Simulation summary

monoclinic UGa3I7 (space group Cm, No. 8) was studied in r²SCAN+U, where its convex hull distance ΔE_hull equals 146 meV per atom and its density equals 4.61 g/cm3.
cubic InAg4Sc (space group F-43m, No. 216) was studied in r2SCAN meta-GGA, where its C_abs/V of a small sphere in water (400–700 nm) equals 13 μm²/μm³ and its C_abs/V of a small sphere in water (700–1350 nm) equals 2.1 μm²/μm³.